With r²SCAN, we obtain for SrPt2In2 (C2/m) a magnitude of the In quadrupole coupling constant of 163 MHz and a highest nuclear quadrupole resonance frequency of indium of 27.0 MHz.
With r²SCAN, we obtain for Y4CoIn (C2/c) a magnitude of the In quadrupole coupling constant of 187 MHz and a highest nuclear quadrupole resonance frequency of indium of 29.7 MHz.
With r²SCAN, we obtain for Ba1 Cu8 Zn4 (I4/mmm) a magnitude of the Zn quadrupole coupling constant of 11.6 MHz and a highest nuclear quadrupole resonance frequency of zinc of 3.32 MHz.
Calculations on Cr1 O6 Sb1 Sn1 (P$\bar{3}$1c) with r²SCAN+U yield a magnitude of the O quadrupole coupling constant of 6.79 MHz and a highest nuclear quadrupole resonance frequency of oxygen of 1.89 MHz.
With r²SCAN+rVV10, we obtain for Cs1 Cu1 Hg1 Se2 (Cmme) a magnitude of the Cu quadrupole coupling constant of 52.0 MHz, a highest nuclear quadrupole resonance frequency of copper of 26.4 MHz, an EFG V$_{zz}$ (Se) of -9.66 ×10²¹ V/m² and an asymmetry parameter of the electric field gradient at Se of 0.85.
With r²SCAN+rVV10, we obtain for Li2 Rb1 S4 Sb1 (I$\bar{4}$2m) a magnitude of the Li quadrupole coupling constant of 0.151 MHz, a highest nuclear quadrupole resonance frequency of lithium of 0.076 MHz, an EFG V$_{zz}$ (Sb) of -1.48 ×10²¹ V/m², an asymmetry parameter of the electric field gradient at Sb of 0.00, a magnitude of the Sb quadrupole coupling constant of 19.4 MHz and a highest nuclear quadrupole resonance frequency of antimony of 5.83 MHz.
With r²SCAN+rVV10, we obtain for As1 Bi1 Ca2 Zn1 (P2$_{1}$/m) a magnitude of the Bi quadrupole coupling constant of 129 MHz, a highest nuclear quadrupole resonance frequency of bismuth of 20.9 MHz, an EFG V$_{zz}$ (As) of 9.13 ×10²¹ V/m², an asymmetry parameter of the electric field gradient at As of 0.61, a magnitude of the As quadrupole coupling constant of 68.7 MHz and a highest nuclear quadrupole resonance frequency of arsenic of 36.4 MHz.
Calculations on As1 Ba1 Li2 P1 Sr1 (P3m1) with r²SCAN yield a magnitude of the Sr quadrupole coupling constant of 5.55 MHz, a highest nuclear quadrupole resonance frequency of strontium of 0.925 MHz, an EFG V$_{zz}$ (As) of 2.96 ×10²¹ V/m², an asymmetry parameter of the electric field gradient at As of 0.00, a magnitude of the As quadrupole coupling constant of 22.3 MHz and a highest nuclear quadrupole resonance frequency of arsenic of 11.1 MHz.
Calculations on Br1 Ca2 H2 I1 O2 (Cm) with r²SCAN yield a magnitude of the Br quadrupole coupling constant of 6.68 MHz and a highest nuclear quadrupole resonance frequency of bromine of 3.72 MHz.
Calculations on C$_{7}$H$_{9}$LiO$_{9}$S (P$\bar{1}$) with r²SCAN+rVV10 yield a magnitude of the S quadrupole coupling constant of 3.23 MHz and a highest nuclear quadrupole resonance frequency of sulfur of 1.62 MHz.
Calculations on Cu2 Ga2 Zr1 (I4/mmm) with r²SCAN yield a magnitude of the Cu quadrupole coupling constant of 0.432 MHz, a highest nuclear quadrupole resonance frequency of copper of 0.216 MHz, an EFG V$_{zz}$ (Ga) of 2.17 ×10²¹ V/m², an asymmetry parameter of the electric field gradient at Ga of 0.00, a magnitude of the Ga quadrupole coupling constant of 8.99 MHz and a highest nuclear quadrupole resonance frequency of gallium of 4.50 MHz.
Calculations on Cl2 F5 Mn2 Tl3 (I4/mmm) with r²SCAN+U+rVV10 yield a magnitude of the Cl quadrupole coupling constant of 7.35 MHz and a highest nuclear quadrupole resonance frequency of chlorine of 3.68 MHz.
With r²SCAN, we obtain for Ge1 Ir5 Sc2 Si2 (P4/mbm) a magnitude of the Ge quadrupole coupling constant of 3.03 MHz, a highest nuclear quadrupole resonance frequency of germanium of 0.505 MHz and an EFG V$_{zz}$ (Si) of -1.89 ×10²¹ V/m².
With r²SCAN+U, we obtain for Ba1 Co1 O6 Te1 (C2) a magnitude of the Co quadrupole coupling constant of 139 MHz, a highest nuclear quadrupole resonance frequency of cobalt of 29.1 MHz, an EFG V$_{zz}$ (Te) of 5.27 ×10²¹ V/m² and an asymmetry parameter of the electric field gradient at Te of 0.18.
With r²SCAN, we obtain for Al1 Ba1 Cu1 Ge2 (I$\bar{4}$m2) a magnitude of the Cu quadrupole coupling constant of 7.01 MHz, a highest nuclear quadrupole resonance frequency of copper of 3.50 MHz, an EFG V$_{zz}$ (Al) of -1.09 ×10²¹ V/m², an asymmetry parameter of the electric field gradient at Al of 0.00, a magnitude of the Al quadrupole coupling constant of 3.86 MHz and a highest nuclear quadrupole resonance frequency of aluminum of 1.16 MHz.
Calculations on Rb2LiSrCl5 (Cmc21) with r²SCAN+rVV10 yield a magnitude of the Sr quadrupole coupling constant of 27.7 MHz and a highest nuclear quadrupole resonance frequency of strontium of 4.43 MHz.
With r²SCAN+rVV10, we obtain for BiNi2Te2 (R-3m) a magnitude of the Ni quadrupole coupling constant of 2.15 MHz, a highest nuclear quadrupole resonance frequency of nickel of 1.07 MHz, an EFG V$_{zz}$ (Te) of -2.21 ×10²¹ V/m² and an asymmetry parameter of the electric field gradient at Te of 0.00.
Calculations on Hf1 Se6 Zr1 (Pm) with r²SCAN+rVV10 yield a magnitude of the Zr quadrupole coupling constant of 3.60 MHz and a highest nuclear quadrupole resonance frequency of zirconium of 1.04 MHz.
Calculations on URu2Zn (P4/mmm) with r²SCAN yield a magnitude of the Zn quadrupole coupling constant of 0.675 MHz and a highest nuclear quadrupole resonance frequency of zinc of 0.203 MHz.
With r²SCAN, we obtain for Zr2VB6 (P6/mmm) a magnitude of the V quadrupole coupling constant of 0.896 MHz, a highest nuclear quadrupole resonance frequency of vanadium of 0.192 MHz, an EFG V$_{zz}$ (B) of -0.52 ×10²¹ V/m², an asymmetry parameter of the electric field gradient at B of 0.22, a magnitude of the B quadrupole coupling constant of 0.506 MHz and a highest nuclear quadrupole resonance frequency of boron of 0.255 MHz.
With r²SCAN, we obtain for Co3 In1 Ti2 (P4/mmm) a magnitude of the In quadrupole coupling constant of 190 MHz and a highest nuclear quadrupole resonance frequency of indium of 31.6 MHz.
Calculations on Ga1 Sr1 (Cmcm) with r²SCAN yield a magnitude of the Ga quadrupole coupling constant of 13.9 MHz and a highest nuclear quadrupole resonance frequency of gallium of 6.95 MHz.
Calculations on Al1 Pt1 Zr4 (I422) with r²SCAN yield a magnitude of the Al quadrupole coupling constant of 5.87 MHz and a highest nuclear quadrupole resonance frequency of aluminum of 1.76 MHz.
Calculations on Pd1 Sn1 Ti2 (P4/mmm) with r²SCAN yield a magnitude of the Pd quadrupole coupling constant of 129 MHz, a highest nuclear quadrupole resonance frequency of palladium of 38.7 MHz, an EFG V$_{zz}$ (Sn) of -11.0 ×10²¹ V/m² and an asymmetry parameter of the electric field gradient at Sn of 0.00.